crystal; symmetry; system; functional; remark; result
tetragonal Co4Pd; I4/mmm; -; MEAM (force field); -; mean atomic volume 11.8 Å3/atom
rhombohedral In3GaSe2S2; R3m; -; r2SCAN+D3(BJ); -; "unit-cell edge length a 3.875 angstrom; c-axis length 49.20 angstrom; density 4.953 g cm⁻³; average nearest-neighbor distance 2.537 angstrom; shortest In–neighbor distance in the first coordination shell 2.523 angstrom; largest In–ligand distance in the first coordination shell 2.784 angstrom"
keatite (SiO2); P43212; F substituting for O (site 1 of 3), 1 in 24; MS-PBEl; doubtful: differences from other cells or methods may come from unequal k-meshes, smearings or other settings; largest local spin magnetic moment μ_spin 0.289 Bohr magnetons
demicheleite-(Cl) (BiSCl); Pnma; -; r2SCAN+rVV10; -; "conduction-band effective mass along b 0.31 m_0; electron m* (∥ c) 1.6 m_0; effective mass of electrons along the crystallographic a axis 1.7 m_0"